DFT-r2SCAN run on Lu(IO3)F2 (space group C2) finished: calculated lowest direct energy gap with spin–orbit effects = 4.32 eV
r²SCAN+rVV10 run on KCu₂ICl₂ (space group P2₁/m) finished: calculated lowest direct energy gap with spin–orbit effects = 2.41 eV
DFT-r2SCAN run on BiTa₇O₁₉ (space group P6̄c2) finished: calculated lowest direct energy gap with spin–orbit effects = 3.26 eV
r²SCAN+rVV10 run on Sr₂CdBiSb (space group Cmc2₁) finished: calculated lowest direct energy gap with spin–orbit effects = 0.21 eV
r²SCAN+rVV10 run on Tl₂ZrI₄Br₂ (space group C2/m) finished: calculated lowest direct energy gap with spin–orbit effects = 1.89 eV
r²SCAN+rVV10 run on Pb₄MgSe₅ (space group R3̄m) finished: calculated lowest direct energy gap with spin–orbit effects = 0.19 eV
r²SCAN+rVV10 run on CdTe (space group Pnma) finished: calculated lowest direct energy gap with spin–orbit effects = 0.64 eV; vs expt.: CdTe (F-43m): band gap = 1.5 eV (bulk)
r²SCAN+rVV10 run on InAlSb₂ (space group R3m) finished: calculated lowest direct energy gap with spin–orbit effects = 0.71 eV